Task: estimate the DFT (r2SCAN) result for tetragonal Nb4Rh5In (space group P4/mmm).
Answer: worst-axis resistivity scaling figure of merit ρ_0 × λ 10.9 ×10⁻¹⁶ Ω m²

Task: estimate the DFT (r2SCAN) result for η-MgZn2 (space group P63/mmc).
Answer: worst-axis resistivity scaling figure of merit ρ_0 × λ 18.1 ×10⁻¹⁶ Ω m²

Task: estimate the DFT (r2SCAN) result for tetragonal Ca2TiPt4Ga3 (space group P-4m2).
Answer: worst-axis resistivity scaling figure of merit ρ_0 × λ 72.6 ×10⁻¹⁶ Ω m²

Task: estimate the r2SCAN+rVV10 result for orthorhombic Ca2Cu (space group Pnma).
Answer: worst-axis resistivity scaling figure of merit ρ_0 × λ 22.0 ×10⁻¹⁶ Ω m²

Q: What does DFT (r2SCAN) give for orthorhombic RuRhP (space group Pnma)?
A: The worst-axis resistivity scaling figure of merit ρ_0 × λ is 30.5 ×10⁻¹⁶ Ω m².

Task: estimate the DFT (r2SCAN) result for Ca2Ni3Zn (space group P63/mmc).
Answer: worst-axis resistivity scaling figure of merit ρ_0 × λ 19.4 ×10⁻¹⁶ Ω m²

Task: estimate the DFT (r2SCAN) result for orthorhombic La3ZnSi3 (space group Imm2).
Answer: worst-axis resistivity scaling figure of merit ρ_0 × λ 288 ×10⁻¹⁶ Ω m²

Task: estimate the DFT (r2SCAN) result for SrIr2Al2 (space group P4/nmm).
Answer: worst-axis resistivity scaling figure of merit ρ_0 × λ 44.4 ×10⁻¹⁶ Ω m²

Q: What does DFT (r2SCAN) give for trigonal Ta3V2W4 (space group P-3m1)?
A: The worst-axis resistivity scaling figure of merit ρ_0 × λ is 8.89 ×10⁻¹⁶ Ω m².

Q: What does DFT (r2SCAN) give for monoclinic Li2Ac3Tl4 (space group C2/m)?
A: The worst-axis resistivity scaling figure of merit ρ_0 × λ is 43.8 ×10⁻¹⁶ Ω m² and the degree of transport spin polarisation is 9 %.

Q: What does r2SCAN+rVV10 give for hexagonal ordered TaTe0.5Se1.5 (space group P-6m2)?
A: The worst-axis resistivity scaling figure of merit ρ_0 × λ is 296 ×10⁻¹⁶ Ω m² and the degree of transport spin polarisation is -8 %.

Task: estimate the DFT (r2SCAN) result for orthorhombic Sc3RhGa2AlSn2 (space group Amm2).
Answer: worst-axis resistivity scaling figure of merit ρ_0 × λ 30.2 ×10⁻¹⁶ Ω m²

Task: estimate the DFT (r2SCAN) result for Hf3InC2 MAX phase.
Answer: worst-axis resistivity scaling figure of merit ρ_0 × λ 112 ×10⁻¹⁶ Ω m²

Task: estimate the DFT (r2SCAN) result for YZrPSe (space group R3m).
Answer: worst-axis resistivity scaling figure of merit ρ_0 × λ 88.4 ×10⁻¹⁶ Ω m²

Q: What does DFT (r2SCAN) give for tetragonal La5PtZn4 (space group P4/mmm)?
A: The worst-axis resistivity scaling figure of merit ρ_0 × λ is 22.4 ×10⁻¹⁶ Ω m² and the degree of transport spin polarisation is -2 %.

Q: What does DFT (r2SCAN) give for Ca3Rh4Ga2 (space group C2/m)?
A: The worst-axis resistivity scaling figure of merit ρ_0 × λ is 42.1 ×10⁻¹⁶ Ω m².

Task: estimate the DFT (r2SCAN) result for Sr2CaRh4Sn3 (space group P-4m2).
Answer: worst-axis resistivity scaling figure of merit ρ_0 × λ 28.9 ×10⁻¹⁶ Ω m²

Q: What does DFT (r2SCAN) give for monoclinic PdGaSn3 (space group C2/m)?
A: The worst-axis resistivity scaling figure of merit ρ_0 × λ is 27.6 ×10⁻¹⁶ Ω m².

Task: estimate the DFT (r2SCAN) result for orthorhombic PdGa3 (space group Cmcm).
Answer: worst-axis resistivity scaling figure of merit ρ_0 × λ 18.0 ×10⁻¹⁶ Ω m²

Q: What does DFT (r2SCAN) give for Sr3Au8In3 (space group C2/m)?
A: The worst-axis resistivity scaling figure of merit ρ_0 × λ is 29.3 ×10⁻¹⁶ Ω m².

Task: estimate the DFT (r2SCAN) result for TaNbNi2B2 (space group Amm2).
Answer: worst-axis resistivity scaling figure of merit ρ_0 × λ 37.0 ×10⁻¹⁶ Ω m²

Task: estimate the DFT (r2SCAN) result for monoclinic V8Cr2Co (space group C2/m).
Answer: worst-axis resistivity scaling figure of merit ρ_0 × λ 11.9 ×10⁻¹⁶ Ω m²

Q: What does DFT (r2SCAN) give for hexagonal Y2Pt3Cu (space group P63/mmc)?
A: The worst-axis resistivity scaling figure of merit ρ_0 × λ is 30.8 ×10⁻¹⁶ Ω m².

Task: estimate the DFT (r2SCAN) result for tetragonal LaPt2As2 (space group P4/nmm).
Answer: worst-axis resistivity scaling figure of merit ρ_0 × λ 55.9 ×10⁻¹⁶ Ω m²